{"compound": "amorphous Ca70Zr20Mg10", "method": "r²SCAN", "remark": "a learned potential made the glass; the alloy has partly unmixed; not converged", "thermopower at 300 K [μV/K]": 3.9}